1. monoclinic CsTlLu2Se4 (P2/m, no. 10): HSEsol volume of the conventional unit cell (Z = 1) 230.5 Å³
2. cubic LiZrPtIn (F-43m, no. 216): DFT (PBE) unit cell volume (16 atoms) 280.2 Å³
3. Fe2SeS3 (Pmn21): r²SCAN+rVV10 unit cell volume 169.1 Å³, number of atoms in the cell 12, volume per atom 14.09 Å³
4. YN2 (C2/c): BLYP unit cell volume (12 atoms) 160.0 Å³, volume per atom 13.33 Å³
5. fluorite-type PtSn2: r²SCAN+SOC unit cell volume 271.4 Å³, number of atoms in the cell 12
6. rhombohedral La6O8Se (R-3, no. 148): DFT (r2SCAN) unit-cell volume (hexagonal axes, Z = 3) 822.6 Å³
7. Lu2SbTe (R3m): DFT (r2SCAN) unit-cell volume (hexagonal axes, Z = 3) 337.1 Å³
8. theta-TaN (P-6m2, no. 187): DFT (PBEsol) volume of the conventional unit cell 21.26 Å³, number of formula units Z 1, volume per atom 10.63 Å³